{"formula": "silver copper rhodium oxide Ag2CuRhO4", "sg": "P2/m", "xc": "DFT (r2SCAN)", "unit cell volume [Å³]": 97.84, "number of atoms in the cell": 8, "volume per atom [Å³]": 12.23}
{"formula": "Fe2TiSn intermetallic", "sg": "P4/mmm", "xc": "DFT (r2SCAN)", "cell volume V [Å³]": 61.48, "number of atoms in the cell": 4}
{"formula": "famatinite Cu3SbS4", "xc": "AM05", "unit cell volume (16 atoms) [Å³]": 305.2}
{"formula": "Zn4HgCdS4Se2", "sg": "Cm", "xc": "Stillinger-Weber (force field)", "cell volume [Å³]": 539.2, "number of atoms in the cell": 24}
{"formula": "MnNi12Ga2Sb", "sg": "I4/mmm", "xc": "DFT (r2SCAN)", "conventional cell volume [Å³]": 367.7, "number of formula units Z": 2}
{"formula": "Mg2Cu3Au", "sg": "R-3m", "xc": "DFT-PBE", "unit-cell volume (hexagonal axes, 18 atoms) [Å³]": 285.8, "volume per atom [Å³]": 15.88}
{"formula": "Mg2KPS", "sg": "I4mm", "xc": "DFT (r2SCAN)", "unit cell volume (10 atoms) [Å³]": 252.3}
{"formula": "ruthenium copper aluminum silicide RuCu2AlSi", "sg": "Cmcm", "xc": "DFT (r2SCAN)", "unit cell volume (Z = 4) [Å³]": 244.0}
{"formula": "Mo3Ru intermetallic", "sg": "Pm-3n", "xc": "DFT (r2SCAN)", "cell volume V [Å³]": 121.8, "number of formula units Z": 2, "volume per atom [Å³]": 15.23}
{"formula": "zirconium aluminum silicide ZrAlSi", "sg": "Cmcm", "xc": "DFT (r2SCAN)", "cell volume V (Z = 4) [Å³]": 202.7}
{"formula": "Sc4ZrV23Ge24", "sg": "C2", "xc": "DFT (r2SCAN)", "unit-cell volume [Å³]": 1591, "number of formula units Z": 2}
{"formula": "SnTi4GeN2", "sg": "P-6m2", "xc": "DFT (r2SCAN)", "unit cell volume [Å³]": 108.2, "number of atoms in the cell": 8}
{"formula": "KScTe4", "sg": "P4/nbm", "xc": "DFT (r2SCAN)", "cell volume V [Å³]": 389.7, "number of atoms in the cell": 12}
{"formula": "barium aluminum bismuth oxide Ba2AlBiO6", "sg": "Fm-3m", "xc": "MACE-MPA-0 (machine-learned potential)", "cell volume V [Å³]": 564.1, "number of formula units Z": 4}
{"formula": "strontium sulfate", "sg": "Cmcm", "xc": "hybrid DFT (HSE06)", "unit cell volume [Å³]": 353.5, "number of atoms in the cell": 24}
{"formula": "MoW2O9", "sg": "Cmmm", "xc": "MACE-MPA-0 (machine-learned potential)", "unit cell volume [Å³]": 375.3, "number of formula units Z": 2}